Simulation summary

r²SCAN predicts that a (301)-oriented surface of tetragonal Y2InGe2 (space group No. 127) has an E_surf of 0.94 J/m^2.